Calculated properties

Within DD-RSH-CAM, the point defect Ni_{In} in orthorhombic AgInS2 is found to have a (0/1−) level relative to the valence band maximum of 0.26 eV and a (0/1−) level's depth below the conduction band minimum of 1.86 eV.

A S_{O}-H_{i} pair in monoclinic Ga2O3 was studied in HSE06, where its (3+/1+) level relative to the valence band maximum equals 1.29 eV and its (3+/1+) level's depth below the conduction band minimum equals 2.90 eV.

Within r²SCAN with HSE06 band edges, the point defect Ga_{i} in Ga4SiO8 in C2/m, no. 12 (remark: further charges may be stable) is found to have a (3+/1+) level relative to the valence band maximum of 2.82 eV and a (3+/1+) level's depth below the conduction band minimum of 1.78 eV.

Within r²SCAN with HSE06 band edges, the point defect Fe_{Zr} in ferroelectric orthorhombic ZrO2 is found to have a (1+/0) level relative to the valence band maximum of 1.27 eV, a (1+/0) level's depth below the conduction band minimum of 4.22 eV, a (0/1−) level relative to the valence band maximum of 1.40 eV, a (0/1−) level's depth below the conduction band minimum of 4.10 eV, a (1−/2−) level relative to the valence band maximum of 3.58 eV and a (1−/2−) level's depth below the conduction band minimum of 1.92 eV.

The point defect As_{In} in ZB InP was studied in r2SCAN, where its (2+/1+) level relative to the valence band maximum equals 0.32 eV and its (1+/0) level relative to the valence band maximum equals 0.64 eV.

Sr on Hf's site next to Sr on Hf's site in HfO2 in Pca21 was studied in PBE0, where its (0/1−) level relative to the valence band maximum equals 1.30 eV, its (1−/2−) level relative to the valence band maximum equals 1.53 eV and its (2−/4−) level relative to the valence band maximum equals 2.15 eV.

Within r2SCAN, interstitial Ag in amorphous La2Hf2O7 (mean over sites) (remark: the same calculation in HSE06 failed its lab check; a learned potential made the glass) is found to have a (2+/1+) level relative to the valence band maximum of 0.30 eV, a (1+/0) level relative to the valence band maximum of 3.32 eV, a (0/1−) level relative to the valence band maximum of 2.74 eV and a (1+/1−) level relative to the valence band maximum of 3.03 eV.

An Al_{Zr}-Ta_{Hf} pair in ordered Hf0.5Zr0.5O2 in Pc, no. 7 (ordered alloy structure) was studied in PBE0 (remark: the host may rearrange around Al_Zr–Ta_Hf(+2)), where its (2+/1+) level relative to the valence band maximum equals 0.80 eV.

Within DD-RSH-CAM, the point defect V_{As} in SrZn2As2 in P-3m1, no. 164 (remark: further charges may be stable) is found to have a (1+/2−) level relative to the valence band maximum of 1.15 eV and a (1+/2−) level's depth below the conduction band minimum of 0.17 eV.

The point defect N_{S} in P-phase Cu2MoS4 was studied in r²SCAN+rVV10 with HSE06 band edges, where its (0/1−) level relative to the valence band maximum equals 0.90 eV and its (0/1−) level's depth below the conduction band minimum equals 0.93 eV.

The point defect Te_{i} in ordered Mg0.5Cd0.5Te in P-4m2, no. 115 was studied in r²SCAN+rVV10 with HSE06 band edges, where its (2+/1+) level relative to the valence band maximum equals 0.13 eV, its (2+/1+) level's depth below the conduction band minimum equals 2.24 eV, its (1+/0) level relative to the valence band maximum equals 0.36 eV and its (1+/0) level's depth below the conduction band minimum equals 2.01 eV.

The point defect Re_{Mo} in ordered W0.5Mo0.5Se2 in P-6m2, no. 187 was studied in DD-RSH-CAM, where its (1+/0) level relative to the valence band maximum equals 0.88 eV and its (1+/0) level's depth below the conduction band minimum equals 0.53 eV.

Within HSE06, Al vacancy in Mg2Al2S5 in P-3m1 (remark: further charges may be stable) is found to have a (1+/1−) level relative to the valence band maximum of 0.86 eV, a (1+/1−) level's depth below the conduction band minimum of 2.07 eV, a (1−/3−) level relative to the valence band maximum of 1.52 eV and a (1−/3−) level's depth below the conduction band minimum of 1.42 eV.

Mg on La's site in LaY7O12 in C2/c was studied in DD-RSH-CAM, where its (1+/0) level relative to the valence band maximum equals 1.94 eV, its (1+/0) level's depth below the conduction band minimum equals 4.99 eV, its (0/1−) level relative to the valence band maximum equals 2.04 eV and its (0/1−) level's depth below the conduction band minimum equals 4.88 eV.

Within r²SCAN with HSE06 band edges, the point defect N_{O} in La2Zr2O7 in C2/m, no. 12 (4i site at (0.44, 0, 0.72)) is found to have a (2+/1+) level relative to the valence band maximum of 1.50 eV, a (2+/1+) level's depth below the conduction band minimum of 4.14 eV, a (1+/0) level relative to the valence band maximum of 1.61 eV, a (1+/0) level's depth below the conduction band minimum of 4.03 eV, a (0/1−) level relative to the valence band maximum of 2.06 eV and a (0/1−) level's depth below the conduction band minimum of 3.58 eV.

The point defect La_{Ba} in BaZn2O3 in Immm, no. 71 was studied in HSE06, where its (1+/0) level relative to the valence band maximum equals 3.15 eV and its (1+/0) level's depth below the conduction band minimum equals 0.00 eV.

Within HSE06, the point defect V_{S} in ordered BaSe0.8S0.2 in Immm, no. 71 (remark: further charges may be stable) is found to have a (2+/1+) level relative to the valence band maximum of 1.73 eV, a (2+/1+) level's depth below the conduction band minimum of 1.11 eV, a (1+/0) level relative to the valence band maximum of 2.77 eV and a (1+/0) level's depth below the conduction band minimum of 0.06 eV.

Within HSE06, Cl on O's site in K3(CO3)F in R-3c is found to have a (1+/0) level relative to the valence band maximum of 2.93 eV, a (1+/0) level's depth below the conduction band minimum of 2.95 eV, a (0/1−) level relative to the valence band maximum of 3.66 eV and a (0/1−) level's depth below the conduction band minimum of 2.21 eV.

Within r2SCAN, a V_{Te}-H_{i} pair in zinc blende ZnTe (remark: the host may rearrange around v_Te–H_i(-1); v_Te–H_i can rearrange into a lower defect) is found to have a (1+/1−) level relative to the valence band maximum of 1.11 eV.

The point defect V_{Ca} in baghdadite (Ca3ZrSi2O9) (4e site (0.36, 0.08, 0.39)) was studied in r²SCAN with HSE06 band edges, where its (1−/2−) level relative to the valence band maximum equals 1.86 eV and its (1−/2−) level's depth below the conduction band minimum equals 4.48 eV.

Within r²SCAN with HSE06 band edges, the point defect Si_{Ga} in 3C-GaP is found to have a (1+/0) level relative to the valence band maximum of 2.01 eV and a (1+/0) level's depth below the conduction band minimum of 0.25 eV. In the lab, GaP (zincblende, F-43m) shows a defect level below the conduction band of 82.1 meV (for Si, donor).

Ba vacancy in Ba3ZnPtO6 in R-3c was studied in HSE06 (remark: further charges may be stable), where its (1−/2−) level relative to the valence band maximum equals 0.67 eV and its (1−/2−) level's depth below the conduction band minimum equals 3.64 eV.

The point defect Ag_{Nb} in AgNb3O8 in Ibam, no. 72 (Wyckoff position 8j (0.24, 0.23, 0)) was studied in r²SCAN with HSE06 band edges, where its (2−/3−) level relative to the valence band maximum equals 1.53 eV, its (2−/3−) level's depth below the conduction band minimum equals 1.51 eV, its (3−/4−) level relative to the valence band maximum equals 2.15 eV and its (3−/4−) level's depth below the conduction band minimum equals 0.89 eV.

The point defect Zr_{i} in ZrSiO4 in I41/amd, no. 141 was studied in HSE06, where its (4+/3+) level relative to the valence band maximum equals 3.01 eV, its (4+/3+) level's depth below the conduction band minimum equals 3.43 eV, its (3+/2+) level relative to the valence band maximum equals 3.73 eV, its (3+/2+) level's depth below the conduction band minimum equals 2.72 eV, its (2+/1+) level relative to the valence band maximum equals 4.75 eV and its (2+/1+) level's depth below the conduction band minimum equals 1.69 eV.

Sb on Te's site in GaGeTe in R-3m was studied in HSE06, where its (0/1−) level relative to the valence band maximum equals 0.03 eV and its (0/1−) level's depth below the conduction band minimum equals 0.87 eV.

Within r²SCAN+rVV10 with HSE06 band edges, the point defect Te_{Se} in Ba2GeTe2Se2 in P21/m, no. 11 is found to have a (1+/0) level relative to the valence band maximum of 0.02 eV and a (1+/0) level's depth below the conduction band minimum of 1.54 eV.

S on O's site in amorphous In2O3 (mean over sites) was studied in HSE06 (remark: this method failed its lab check; a learned potential made the glass), where its (1+/0) level relative to the valence band maximum equals 1.02 eV, its (1+/0) level's depth below the conduction band minimum equals 1.10 eV, its (2+/0) level relative to the valence band maximum equals 1.78 eV and its (2+/0) level's depth below the conduction band minimum equals 0.34 eV.

Interstitial H in HfGe2O6 in C2/c was studied in HSE06, where its (1+/1−) level relative to the valence band maximum equals 4.33 eV and its (1+/1−) level's depth below the conduction band minimum equals 1.63 eV.

The point defect H_{i} in brownmillerite Sr2ScGaO5 was studied in HSE06, where its (1+/1−) level relative to the valence band maximum equals 2.93 eV and its (1+/1−) level's depth below the conduction band minimum equals 1.57 eV.

Within r²SCAN+rVV10 with HSE06 band edges, the point defect Te_{Ga} in defect chalcopyrite ZnGa2Te4 (Wyck. 2c, x/a = 0, y/b = 0.5, z/c = 0.25) is found to have a (1+/0) level relative to the valence band maximum of 0.58 eV, a (1+/0) level's depth below the conduction band minimum of 1.22 eV, a (0/1−) level relative to the valence band maximum of 1.03 eV, a (0/1−) level's depth below the conduction band minimum of 0.77 eV, a (1−/2−) level relative to the valence band maximum of 1.55 eV and a (1−/2−) level's depth below the conduction band minimum of 0.25 eV.

Within DD-RSH-CAM, the point defect Se_{i} in ordered MgSe0.5S0.5 in R-3m, no. 166 (remark: further charges may be stable) is found to have a (0/2−) level relative to the valence band maximum of 3.30 eV and a (0/2−) level's depth below the conduction band minimum of 0.11 eV.

F on O's site in Li3NbO4 in I-43m (site 24g at 0.12 0.12 0.64) was studied in HSE06, where its (1+/0) level relative to the valence band maximum equals 4.42 eV, its (1+/0) level's depth below the conduction band minimum equals 1.22 eV, its (0/1−) level relative to the valence band maximum equals 4.79 eV and its (0/1−) level's depth below the conduction band minimum equals 0.86 eV.